Calculated properties

With r²SCAN, we obtain for Hg<sub>2</sub>Mn<sub>2</sub>O<sub>7</sub> [Fd-3m, No. 227] a largest atomic moment of 2.38 μB, a magnetisation of 0.38 T, a size of the spin polarisation at Fermi level of 100 % and a lead of parallel spins over the best other order of 97 meV per magnetic atom. Calculations on LaAg<sub>10</sub>Zn<sub>2</sub> [Fmmm, No. 69] with r²SCAN yield a reflectance (450 nm) of 67 %, a reflectance (550 nm) of 73 %, a reflectance (633 nm) of 76 % and a reflectance (650 nm) of 76 %. Calculations on SrHgAl [Imm2, No. 44] with r²SCAN yield a wavelength (dip in reflectance) of 410 nm and a reflectance (dip in reflectance) of 48 %. With PBEsol, we obtain for ScZnGaO<sub>4</sub> [R3m, No. 160] ((0001) biaxial strain, ε = -1.2%) a volume of 11.1 Å³ per atom. With r²SCAN+rVV10, we obtain for MgIn<sub>2</sub>Se<sub>4</sub> [P-1, No. 2] a calculated band gap of 1.42 eV. Calculations on Co4Nb2O9 [P-3c1] (at 300 K) with r²SCAN+U yield a cubic forces at classical thermal displacements percent of harmonic of 17, a four phonon percent of heat carrying phonons scattering of 8 and a tunnelling percent of conductivity of 16. With r²SCAN+rVV10, we obtain for Sb<sub>2</sub>S<sub>3</sub> [C2/m, No. 12] an electron density of states mass of 0.34 m_e, an effective density of conduction states at 300 K of 5e+18 per cm³, a distance to the next conduction band of 0.41 eV, a hole mass of 0.96 m_e, a hole density of states mass of 1.6 m_e and an effective density of valence states at 300 K of 5.1e+19 per cm³. Calculations on C<sub>15</sub>H<sub>16</sub>N<sub>2</sub> [P-1, No. 2] with r²SCAN+rVV10 yield an elastic constant (C45) of -1.1 GPa, an elastic constant (C46) of 0.7 GPa and an elastic constant (C56) of 0.5 GPa.